Computed values

When MgC₂ in I4/mmm, No. 139 is calculated with MACE-MPA-0 (machine-learned potential), the unit cell volume (Z = 2) is 73.01 Å³.
We ran HSE06 hybrid DFT on EuMg₂Ag in Cmcm, No. 63 and found that its unit cell volume is 427.0 Å³, its number of formula units Z is 4 and its volume per atom is 26.69 Å³.
We ran r2SCAN meta-GGA on Y(HCO₂)₃ in R3m, No. 160 and found that its unit cell volume (hexagonal axes, Z = 3) is 368.5 Å³.
We ran DFT (PBEsol) on MnCo2Al in Pm-3m and found that its unit cell volume is 178.4 Å³ and its number of formula units Z is 4.
We ran r2SCAN meta-GGA on Mg₁₂In₃Bi in P4/mmm, No. 123 and found that its unit cell volume is 362.1 Å³, its number of atoms in the cell is 16 and its volume per atom is 22.63 Å³.
We ran DFT (PBEsol) on Au and found that its unit cell volume (4 atoms) is 69.08 Å³ and its volume per atom is 17.27 Å³.
When Sn4SSe3 in Pm is calculated with r2SCAN+rVV10, the unit cell volume is 211.5 Å³ and the number of formula units Z is 1.
When RbGeF₃ in R3m, No. 160 is calculated with r2SCAN meta-GGA, the unit cell volume (hexagonal axes, 15 atoms) is 296.6 Å³ and the volume per atom is 19.77 Å³.
When Ag₂Pd₃O₄ in P6/mmm, No. 191 is calculated with HSE06 hybrid DFT, the unit cell volume (Z = 1) is 182.0 Å³.
We ran PBE+D3(BJ) on WSSe in P-6m2, No. 187 and found that its unit cell volume is 111.4 Å³, its number of formula units Z is 2 and its volume per atom is 18.56 Å³.
When Mo₂NiCuAl₆ in Amm2, No. 38 is calculated with PET-OMat-S (machine-learned potential), the unit cell volume (Z = 2) is 286.6 Å³.
When Y₂RhBi in P2₁/m, No. 11 is calculated with r2SCAN+rVV10, the unit cell volume (Z = 2) is 201.4 Å³.
We ran r2SCAN+U on SrBiCoSbO₆ in P2₁, No. 4 and found that its unit cell volume (40 atoms) is 517.6 Å³.
We ran DFT (PBEsol) on CaAl2Si2 in P4mm and found that its unit cell volume (5 atoms) is 116.9 Å³.
We ran r2SCAN+rVV10 on ZrOSe in P4/nmm, No. 129 and found that its unit cell volume is 102.0 Å³, its number of formula units Z is 2 and its volume per atom is 17.00 Å³.
We ran rigid-ion Morse (force field) on B4 MgO and found that its unit cell volume (4 atoms) is 48.24 Å³.
We ran r2SCAN meta-GGA on tetragonal LaVO₄ and found that its unit cell volume is 364.8 Å³, its number of atoms in the cell is 24 and its volume per atom is 15.20 Å³.
We ran r2SCAN meta-GGA on GdPdCd in P-62m, No. 189 and found that its unit cell volume is 197.8 Å³ and its number of formula units Z is 3.
We ran DFT (PBEsol) on Ti₃WRu₄ in Pmmm, No. 47 and found that its unit cell volume (8 atoms) is 114.2 Å³.
When Sc₂BiO₂ in I4/mmm, No. 139 is calculated with DFT (PBEsol), the unit cell volume is 167.2 Å³ and the number of atoms in the cell is 10.
We ran r2SCAN+rVV10 on TlPSe2S in Immm and found that its unit cell volume is 525.6 Å³, its number of atoms in the cell is 20 and its volume per atom is 26.28 Å³.
We ran r2SCAN meta-GGA on Mg5ZnO6 in P-4m2 and found that its unit cell volume (Z = 1) is 173.3 Å³.
When Pd4Ag in R-3m is calculated with HSE06 hybrid DFT, the unit cell volume (hexagonal axes, 15 atoms) is 230.7 Å³.
When Al₂(BO₃)F₃ in R32, No. 155 is calculated with r2SCAN+rVV10, the unit cell volume (hexagonal axes, Z = 3) is 232.7 Å³.